Simulation summary

We ran r2SCAN+U on PrNiO3 [R-3c] (remark: 4f levels left out) and found that its net magnetic moment excluding 4f moments is 1 μB per formula unit, its non-4f contribution to the magnetisation is 0.21 T and its percent spin polarization at the Fermi level excluding 4f moments is 100.
We ran r2SCAN+rVV10 on P63/mmc WB2(0001) on P21/m ZrSe3(001) and found that its d_min (film–substrate) is 2.48 Å and its interfacial dipole energy is 0.25 eV.
We ran PET-OMat-S (machine-learned potential) on IrNiSi2 [Pmn21] and found that its minimum optical phonon frequency ω_min at the Γ point (imaginary modes negative) is 94.27 cm^-1.
When orthorhombic Y2TiO5 [Pnma] is calculated with r2SCAN, the energy separation between the two highest valence bands is 0.00 eV.